- CoMnCrSi (110) (No. 216), t_film = 5.9 Å: r²SCAN calculated band gap 0.0 eV
- Pd2PtCu5 (Cmmm): EAM (force field) (remark: without LO-TO splitting) highest optical phonon frequency at Γ 252 cm-1